{"compound": "CuGa2S3Br", "space_group": "Cm", "method": "PET-MAD-S 1.6 (machine-learned potential)", "unit cell volume (14 atoms) [Å³]": 302.8}
{"compound": "Sr2CuNTe", "space_group": "P4/mmm", "method": "r²SCAN+rVV10", "unit cell volume [Å³]": 113.1, "number of formula units Z": 1}
{"compound": "barium tungsten carbide (BaWC2)", "space_group": "Pbca", "method": "r²SCAN+rVV10", "unit cell volume [Å³]": 1204, "number of atoms in the cell": 64}
{"compound": "Ga4Al3PAs6", "space_group": "R3m", "method": "SevenNet-l3i5+D3(BJ) (machine-learned potential)", "unit cell volume (hexagonal axes) [Å³]": 941.8, "number of atoms in the cell": 42}
{"compound": "intermetallic TiTaMo4", "space_group": "Cmmm", "method": "EAM (force field)", "unit cell volume (Z = 2) [Å³]": 194.1}
{"compound": "ordered PbCd0.5Zn0.5Se2", "space_group": "P3m1", "method": "r2SCAN meta-GGA", "unit cell volume [Å³]": 252.6, "number of atoms in the cell": 8, "volume per atom [Å³]": 31.57}
{"compound": "CdSnSeO6", "space_group": "P312", "method": "LAK", "unit cell volume [Å³]": 111.5, "number of atoms in the cell": 9}
{"compound": "Na2LiSb", "space_group": "P63/mmc", "method": "r²SCAN+rVV10", "unit cell volume [Å³]": 203.2, "number of atoms in the cell": 8}
{"compound": "PbSnO2", "space_group": "P4mm", "method": "rev-vdW-DF2", "unit cell volume (4 atoms) [Å³]": 75.90}
{"compound": "ReSSe", "space_group": "Cm", "method": "r²SCAN+D3(BJ)", "unit cell volume [Å³]": 344.3, "number of formula units Z": 6}
{"compound": "intermetallic LaY3PtCu3", "space_group": "Pmm2", "method": "r2SCAN meta-GGA", "unit cell volume (8 atoms) [Å³]": 180.7}
{"compound": "intermetallic HfAu", "space_group": "P4/nmm", "method": "PET-MAD (a learned potential that was trained on r²SCAN), at its own relaxed structure and not DFT's", "unit cell volume (Z = 2) [Å³]": 77.04}